First-principles data

[PBEsol] CrRuTlO6 (P312, no. 149) (remark: doubtful): unit cell volume = 105.4 Å³, number of atoms in the cell = 9, volume per atom = 11.72 Å³
[PET-MAD-S 1.6 (machine-learned potential)] AlNbHfLu (Pmm2, no. 25): unit cell volume (Z = 1) = 82.86 Å³
[r2SCAN] PbO2 (Fm-3m): unit cell volume (Z = 4) = 150.5 Å³, volume per atom = 12.54 Å³
[PBEsol] L12 TiIr3 (Pm-3m): unit cell volume (Z = 1) = 56.37 Å³
[r2SCANh] rhombohedral lanthanum aluminate: unit cell volume (hexagonal axes) = 324.9 Å³, number of atoms in the cell = 30
[PBEsol] AgMoHf2 (P4/mmm, no. 123): unit cell volume = 73.76 Å³, number of formula units Z = 1
[PBEsol] AgLaO3 (R-3c, no. 167): unit cell volume (hexagonal axes) = 396.2 Å³, number of formula units Z = 6
[Stillinger-Weber (force field)] Hg5ZnTe6 (P31m, no. 157): unit cell volume = 393.0 Å³, number of atoms in the cell = 12, volume per atom = 32.75 Å³